Calculated properties

formula	space group	method	result
MnNiZn2	Fm-3m	r2SCAN meta-GGA	ΔEf -0.18 eV/atom
Sr2CoF6	P21/c	r²SCAN+U shifted to the HSE06 gap	n∞ 1.49; high-frequency dielectric constant 2.21; index of refraction at 589 nm 1.50; birefringence in the long-wavelength limit 0.022; double refraction for 589 nm light 0.023; reciprocal dispersive power 90
Cd15Zn16AlPTe31	P1	HSEsol	ΔEf -0.55 eV/atom
Cu2GeS3	Imm2	r2SCAN meta-GGA	C11 124 GPa; C12 41.2 GPa; C13 71.7 GPa; C22 147 GPa; C23 63.6 GPa; C33 111 GPa